Simulation summary

With r²SCAN, we obtain for Ag5 Au2 Pd2 in P-1, no. 2 a cell volume V (Z = 1) of 150.4 Å³ and a volume per atom of 16.71 Å³. Calculations on Hf1 Ti2 Zn9 in R-3m, no. 166 with r²SCAN yield a cell volume (hexagonal axes, Z = 3) of 537.1 Å³ and a volume per atom of 14.92 Å³. Calculations on Cr1 S1 in P6_3/mmc, no. 194 with HSE06 (remark: not the ground state) yield a volume of the unit cell of 66.78 Å³ and a number of formula units Z of 2. Calculations on Ba2 Nb1 Rh1 Se6 in P-3m1, no. 164 with r²SCAN yield a unit cell volume of 264.1 Å³ and a number of atoms in the cell of 10. With SevenNet-l3i5 (machine-learned potential), we obtain for Pd3 Rh1 in Pm-3m, no. 221 a cell volume of 60.58 Å³, a number of formula units Z of 1 and a volume per atom of 15.15 Å³. Calculations on Ba1 F3 Li1 in P6_3/mmc, no. 194 with r²SCAN yield a volume of the unit cell (Z = 6) of 379.2 Å³. Calculations on F1 Na1 O4 S1 Zn1 in C2/c, no. 15 with PBEsol+D3 yield a unit cell volume of 362.2 Å³, a number of atoms in the cell of 32 and a volume per atom of 11.32 Å³. Calculations on CaSnBi2 in I-42d with r2SCAN+rVV10 yield a unit-cell volume (16 atoms) of 616.8 Å³. Calculations on Al1 Cu4 S4 in I-42m, no. 121 with r²SCAN yield a volume of the unit cell (Z = 2) of 305.5 Å³ and a volume per atom of 16.97 Å³. With r2SCAN+U, we obtain for α-CoI2 in P-3m1 a unit cell volume (3 atoms) of 100.1 Å³. With r²SCAN, we obtain for As1 C1 Zr2 in P6_3/mmc, no. 194 a unit cell volume (8 atoms) of 132.0 Å³ and a volume per atom of 16.50 Å³. Calculations on N1 V2 Zr1 in Cmmm, no. 65 with WC yield a unit-cell volume of 105.0 Å³, a number of formula units Z of 2 and a volume per atom of 13.12 Å³. Calculations on GaAl5N6 in P3m1 with PBEsol+D3(BJ) yield a unit-cell volume of 125.6 Å³ and a number of formula units Z of 1. Calculations on Ba4 O7 Ru2 S1 in C2/m, no. 12 with HSE06 yield a conventional cell volume of 455.8 Å³ and a number of formula units Z of 2. With r²SCAN, we obtain for Pb1 Si5 in Fmm2, no. 42 a volume of the conventional unit cell (Z = 8) of 1158 Å³. Calculations on Co6 Cr1 Si2 Ti3 in P3m1, no. 156 with r²SCAN yield a volume of the conventional unit cell (Z = 1) of 146.5 Å³. Calculations on Br9 Cs2 K1 Sb2 in P-3m1, no. 164 with r2SCAN+rVV10 yield a volume of the unit cell (Z = 1) of 506.0 Å³. With vdW-DF3-opt2, we obtain for ZrIrSb in P-42m a cell volume of 260.2 Å³ and a number of atoms in the cell of 12. With PBE, we obtain for Pt1 Si1 in P2_13, no. 198 a cell volume V (8 atoms) of 121.5 Å³. Calculations on Ag1 Al1 O4 Si1 in I-4, no. 82 with PBEsol yield a volume of the unit cell (14 atoms) of 188.0 Å³ and a volume per atom of 13.43 Å³. Calculations on rocksalt BaS in Fm-3m, no. 225 with PBEsol yield a volume of the unit cell of 253.9 Å³ and a number of atoms in the cell of 8. Calculations on Ge1 Mg1 O6 Si1 Zn1 in R3, no. 146 with rigid-ion Morse (force field) yield a volume of the conventional unit cell (hexagonal axes) of 284.3 Å³, a number of formula units Z of 3 and a volume per atom of 9.478 Å³. Calculations on Ag1 Mg2 Sc3 in P4/mmm, no. 123 with PBEsol yield a unit-cell volume of 128.3 Å³, a number of formula units Z of 1 and a volume per atom of 21.38 Å³. Calculations on CdI2-type FeBr2 in P-3m1 with rev-vdW-DF2 yield a conventional cell volume (3 atoms) of 72.64 Å³ and a volume per atom of 24.21 Å³.